DFT results

NiMnP<sub>2</sub> [Pmc2<sub>1</sub>, No. 26] was studied in DFT (r2SCAN), where its log moment slope with log volume equals 5.07 and its hydrostatic bulk modulus equals 85.9 GPa.
Within DFT-PBEsol, Ge<sub>3</sub>Al<sub>5</sub> [Cmmm, No. 65] is found to have a calculated band gap of 0.00 eV.
Within DFT (r2SCAN), GdNi2 [Fd-3m] is found to have a tensile strain at the peak stress of 28 % and an ideal tensile strength along a cube axis of 14.8 GPa.
Sb<sub>4</sub>O<sub>5</sub>Br<sub>2</sub> [P2<sub>1</sub>/c, No. 14] was studied in DFT (r2SCAN), where its strongest infrared line equals 455 cm-1, its strongest infrared line's intensity equals 2329 km/mol, its total infrared intensity equals 10390 km/mol and its highest polar longitudinal frequency equals 857 cm-1.